First-principles data

Crystal	Symmetry	System	Method	E_f(q = +1, EF = E_VBM) [eV]	E_f(q = 0, EF = E_VBM) [eV]	E_f(q = -1, EF = E_VBM) [eV]
BeCN2	I-4m2, no. 119	copper on the beryllium site, in equilibrium with the phases into which the crystal would decompose	r2SCAN with HSE06 band edges	1.55	1.90	3.62